DFT results

| crystal | symmetry | functional | result |
|---|---|---|---|
| Ag$_{7}$O$_{8}$(SO$_{4}$) | #216 | r²SCAN | cell volume V 989.6 Å³; number of formula units Z 4; volume per atom 12.37 Å³ |
| NaCrCl$_{3}$ | #20 | r²SCAN+U | conventional cell volume (Z = 4) 485.6 Å³; volume per atom 24.28 Å³ |
| CrNbN$_{2}$ | #166 | MACE-MPA-0 (machine-learned potential) | unit cell volume (hexagonal axes, 12 atoms) 116.4 Å³; volume per atom 9.700 Å³ |
| Sr3Bi2O8 | R-3m | vdW-DF2 | unit cell volume (hexagonal axes, Z = 3) 725.8 Å³ |